First-principles data

Calculations on TaVS5 (P-1) with PET-MAD-S 1.6 (machine-learned potential) yield a unit-cell volume (14 atoms) of 266.6 Å³ and a volume per atom of 19.05 Å³.
With r2SCAN+rVV10, we obtain for ZrMnTe4 (P-3m1) a unit-cell volume of 173.0 Å³ and a number of formula units Z of 1.
Calculations on KAg2NbS4 (I-42m) with GGA-PBE yield a unit-cell volume (16 atoms) of 417.3 Å³.
With AM05, we obtain for D03 Fe3Al a unit-cell volume (Z = 4) of 181.1 Å³.
Calculations on La3Pt3InGa2 (Amm2) with GGA-PBEsol yield a unit-cell volume of 390.9 Å³ and a number of atoms in the cell of 18.
Calculations on RhPt (R-3m) with r²SCAN yield a unit-cell volume (hexagonal axes, Z = 3) of 87.20 Å³.
With HSE, we obtain for CsRb3Br8 (Cm) a unit-cell volume of 1063 Å³ and a number of atoms in the cell of 24.
With r2SCAN+D3(BJ), we obtain for RhSb3Se4S4 (C2/m) a unit-cell volume (Z = 2) of 561.9 Å³.